DFT results

When orthorhombic NiGe [Pnma] is calculated with r²SCAN+rVV10, the adhesion energy per unit area on Cu(111) calculated with r2SCAN+rVV10 is 2.53 J/m^2.